Compound, Symmetry, System, Method, Remark, Result, experiment
InICl2, "C2/m, #12", -, r2SCAN+rVV10 shifted to the HSE06 gap, -, lowest photon energy with direct absorption coefficient α_dir ≥ 1 μm⁻¹ 3.72 eV; computed absorption onset relative to the band gap 0.35 eV; lowest photon energy with direct absorption coefficient α_dir ≥ 10 μm⁻¹ 4.15 eV; absorption coefficient at 589 nm from direct transitions 0.00 per μm; photovoltaic efficiency limit of a 0.5 μm film from direct optical transitions 0.5 %, -
Ba4Nb2O9, "P6_3/m, #176", "vacancy on the O sublattice (V_{O}), site 12i at 0.11 0.36 0.61", DD-RSH-CAM, -, (+/2+) charge transition level above the VBM 4.51 eV; (+/2+) charge transition level below the CBM 2.22 eV; (0/+) charge transition level above the VBM 4.73 eV; (0/+) charge transition level below the CBM 2.01 eV; (-/0) charge transition level above the VBM 5.70 eV; (-/0) charge transition level below the CBM 1.04 eV, -
orthorhombic Ga2Se3, Imm2, -, HSE06, -, computed Eg 1.60 eV, "Ga2Se3 (β, Cc): band gap 1.98 eV (300 K, electrical)"
PdSe2(001)/rhombohedral GeTe(11-20) interface, -, -, r2SCAN+rVV10, -, ideal work of separation (W_sep) 0.35 J m⁻²; d_min (film–substrate) 3.05 Å; interfacial dipole energy 0.15 eV, -
La8RuAg2, C2/m, -, r²SCAN, -, spectral extent of optical hyperbolicity 0.00 eV; average interband ε₂ between 800 and 2500 nm 50, -
KRbAl2Se4, Pm, -, r²SCAN, -, avg. NN distance at the Se site (2 neighbors) 2.390 Å, -
FeMoSbO6, P42nm, -, r2SCAN+U, -, mh (∥ ab) 24 m₀; c-axis hole effective mass 19 m₀, -
TlNb(PO4)2, "C2/m, #12", -, r²SCAN, -, "effective hole mass 12° away from the [10−1] direction 3.1 m₀; m*h,b 5.6 m₀; effective hole mass 14° away from the [101] direction 8.9 m₀", -
ZnSn4SeTe4, "I4mm, #107", -, r²SCAN, -, frequency of the lowest Γ-point optical mode (negative values denote imaginary frequencies) -95.69 cm^-1, -
Bi3FeO7, "P2_1, #4", -, r2SCAN+U, -, root-mean-square displacement of Bi along one axis at 0 K 0.031 Å; root-mean-square displacement of Fe along one axis at 0 K 0.041 Å; root-mean-square displacement of O along one axis at 0 K 0.061 Å, -
Sc3Cu2Zn4, "C2/m, #12", -, r²SCAN, -, 3d-projected electron count per Sc site in the occupied bands 2.1; EF-referenced center of mass of the occupied Sc 3d partial DOS -1.76 eV; 3d-projected electron count per Cu site in the occupied bands 9.7; EF-referenced center of mass of the occupied Cu 3d partial DOS -3.22 eV; 3d-projected electron count per Zn site in the occupied bands 9.9; EF-referenced center of mass of the occupied Zn 3d partial DOS -7.30 eV, -
LaGaO3/LaAlO3 heterostructure on a (001) LaAlO3 substrate, -, -, a dielectric-dependent hybrid + SOC, -, valence band offset (LaGaO3 relative to LaAlO3) 0.139 eV; computed band gap Eg of LaGaO3 5.348 eV; computed band gap Eg of LaAlO3 5.680 eV, -
Ba2ZrTiO6, "Fm-3m, #225", substitutional Al impurity at the Ti site (Al_{Ti}), r2SCAN with HSE06 band edges, -, "zero-phonon energy for electron capture at a centre of charge 0 3.28 eV; lattice reorganization energy λ (e⁻ capture, initial q = 0) 0.98 eV; mean phonon energy Eph for capture of an electron by the 0 charge state 56 meV; lower bound on the Huang–Rhys factor S for electron capture in charge state 0 17.3; classical electron capture barrier ΔEb (initial charge 0) 1.35 eV; free-to-bound emission peak (radiative electron capture, initial q = 0) 2.30 eV", -
TiBiSb, "Fmmm, #69", Sb-121 Mossbauer data, r²SCAN, -, isomer shift at Sb nuclei (InSb standard) -0.50 mm/s; electric quadrupole interaction parameter eQV_zz for antimony 7.91 mm/s; principal component of the electric field gradient at the antimony site -18.1 ×10²¹ V/m²; ηQ(Sb) 0.84, -
Mg3Sb2, P-3m1, "(01-11) surface, ending in Sb over Mg", r2SCAN+rVV10, -, tensile surface stress τ averaged over in-plane directions -0.2 N/m, -
CaZnMn(AsO4)2(OH)·H2O, "P1, #1", -, r2SCAN+U, -, AFM–PM transition temperature TN 6.2 K; magnetic transition temperature from mean-field theory (MFT) 13 K; Weiss constant θ -7.3 K; spin-wave bandwidth 2.1 meV; maximum magnon velocity v_max 1.2 km/s; velocity of the slowest spin waves 0.24 km/s, -
Li2ZnSnO4, "P2/m, #10", -, HSE06, -, computed Eg 3.96 eV, -
Y5Au2 (11-1), "C2/c, #15", -, r²SCAN, -, E_surf 1.16 J m⁻², -
Sr2Zn3In, "Fmmm, #69", -, r²SCAN, -, average QTAIM atomic volume of Sr 20.9 Å3; average QTAIM atomic volume of Zn 27.1 Å3; average QTAIM atomic volume of In 36.4 Å3, -
La2InTe, R-3m, -, PBEsol, -, C13 47.18 GPa; C33 74.89 GPa; C44 45.24 GPa; ν (Hill average) 0.323; longitudinal wave speed cL in a polycrystal 3.509 km/s; transverse elastic wave velocity in the polycrystal 1.794 km/s, -
clinopyroxene LiCrGe2O6, "P2_1/c, #14", -, r2SCAN+U, -, "m*h,b 4.2 m₀; hole effective mass at 4 degrees from the crystallographic a direction 12 m₀; effective hole mass along a direction tilted 4° from the normal to the a–b plane 16 m₀", -
ZrTiIr2, "P4/mmm, #123", -, r²SCAN, -, imaginary part of the dielectric constant due to interband transitions at 0.5 eV 16; imaginary part of the dielectric constant due to interband transitions at 0.75 eV 20; imaginary part of the dielectric constant due to interband transitions at 1 eV 21; imaginary part of the dielectric constant due to interband transitions at 1.25 eV 24; imaginary part of the dielectric constant due to interband transitions at 1.5 eV 27; imaginary part of the dielectric constant due to interband transitions at 2 eV 29, -
Co2Ti3W(PO4)6, "R3, #146", -, r2SCAN+U, -, volume scaling exponent of the magnetic moment 0.19; hydrostatic bulk modulus 133 GPa, -
amorphous Fe62B33Ga5, -, -, r²SCAN, a learned potential made the glass, density ρ 7.099 g/cc; mean number of nearest neighbours 11.8; mean bond distance 2.387 Å; energy of formation -0.030 eV per atom, -